optB88-vdW gives hexagonal sodium antimonide (P63/mmc, #194) a cell volume (8 atoms) of 236.0 Å³. rev-vdW-DF2 gives H4CdO2F2 (C2/m, #12) a unit cell volume of 179.6 Å³ and a number of atoms in the cell of 18. GGA-PBE gives intermetallic BaAu (Pnma, #62) a conventional cell volume of 273.6 Å³, a number of formula units Z of 4 and a volume per atom of 34.20 Å³. DFT-LDA gives LaYNiCu (Amm2) a unit cell volume (8 atoms) of 165.3 Å³. r2SCAN+SOC predicts that MgCd2Hg2Te5 (magnesium cadmium mercury telluride) (R3m, #160) has a unit-cell volume (hexagonal axes) of 1047 Å³ and a number of formula units Z of 3. PET-OMat-S (machine-learned potential) gives LaY2Co2B2P3 (I4/mmm) a volume of the unit cell of 345.5 Å³ and a number of formula units Z of 2. GGA-PBEsol predicts that CsGaTe2 (cesium gallium telluride) (Ama2, #40) (remark: doubtful: two programs disagree under PBEsol) has a volume of the unit cell of 716.3 Å³ and a number of atoms in the cell of 16. PET-OMat-S (machine-learned potential) gives Ni2RhAl4 (I4/mmm) a volume of the unit cell (Z = 2) of 196.1 Å³. r2SCAN+SOC predicts that In2Ga3N3Bi2 (R3m) has a unit cell volume (hexagonal axes) of 579.5 Å³ and a number of atoms in the cell of 30. HSE06 hybrid DFT predicts that Zr4Pt2NiPd (Pm) has a cell volume (8 atoms) of 147.1 Å³. MACE-MPA-0 (machine-learned potential) gives V4InSiC2 (P-6m2, #187) a unit-cell volume (8 atoms) of 98.82 Å³ and a volume per atom of 12.35 Å³. PET-OMAD-S (machine-learned potential) gives ordered Sn0.5Ge0.5Se (Pm, #6) a unit cell volume of 98.69 Å³ and a number of atoms in the cell of 4. r2SCAN meta-GGA gives MgB9N (R-3m) a volume of the conventional unit cell (hexagonal axes, 66 atoms) of 519.4 Å³ and a volume per atom of 7.870 Å³. r2SCAN+U gives Cs3NiO2(O2)2 (P-1, #2) a cell volume (20 atoms) of 453.2 Å³ and a volume per atom of 22.66 Å³. r2SCAN+rVV10 gives CsHI3 (P-1, #2) a unit cell volume of 406.2 Å³ and a number of atoms in the cell of 10. PET-OMat-S (machine-learned potential) predicts that kieserite-type MgH2SeO5 has a cell volume V of 406.1 Å³ and a number of atoms in the cell of 36. r2SCAN+rVV10 gives La2S3 (lanthanum(III) sulfide) (Pnma, #62) a unit cell volume (Z = 4) of 499.0 Å³ and a volume per atom of 24.95 Å³. GFN1-xTB (tight binding) predicts that CuAu-ordered InGaP2 (P-4m2) has a cell volume V of 96.25 Å³ and a number of formula units Z of 1. r2SCAN meta-GGA predicts that LaYSiO4(CN2) (P21/c, #14) has a unit-cell volume of 507.6 Å³, a number of formula units Z of 4 and a volume per atom of 12.69 Å³. GGA-PBEsol gives Fe3Ni3SbAs2 (P-62m, #189) (remark: not the ground state) a conventional cell volume (Z = 1) of 117.3 Å³ and a volume per atom of 13.03 Å³. r2SCAN meta-GGA predicts that W2Nb2Ge3Si5 (P4mm, #99) has a volume of the unit cell (12 atoms) of 175.1 Å³. r2SCAN+rVV10 gives C8H10ClN3O2 (P-1, #2) a unit cell volume of 457.0 Å³, a number of formula units Z of 2 and a volume per atom of 9.520 Å³. GGA-PBEsol predicts that Cd4HgZnTe6 (cadmium mercury zinc telluride) (P3m1, #156) has a conventional cell volume of 395.6 Å³, a number of atoms in the cell of 12 and a volume per atom of 32.96 Å³. r2SCAN meta-GGA predicts that intermetallic Hf3Co2Ru (P4/mmm, #123) has a cell volume of 97.56 Å³ and a number of formula units Z of 1. r2SCAN meta-GGA gives intermetallic Ba3AgAu (Pnma, #62) a conventional cell volume of 813.6 Å³ and a number of atoms in the cell of 20. r2SCAN meta-GGA predicts that ZnGa3ON3 (Pmn21) has a volume of the unit cell of 183.7 Å³ and a number of formula units Z of 2. r2SCAN meta-GGA predicts that Li5MgAlSi (lithium magnesium aluminum silicide) (R3m, #160) has a unit cell volume (hexagonal axes, 24 atoms) of 394.6 Å³. r2SCAN+U predicts that W10O29 (P2/m) has a volume of the unit cell (Z = 2) of 1080 Å³ and a volume per atom of 13.85 Å³. LAK gives Ag2HfSO6 (Fm-3m, #225) a volume of the unit cell (Z = 4) of 427.8 Å³ and a volume per atom of 10.70 Å³. DFT-LDA gives CsCl-type PdMg a unit cell volume (2 atoms) of 30.09 Å³. DFT-LDA gives low cristobalite (silicon dioxide) a unit cell volume of 143.0 Å³ and a number of formula units Z of 4. GGA-PBE gives chromium germanium carbide MAX phase (P63/mmc, #194) a conventional cell volume (Z = 2) of 90.24 Å³.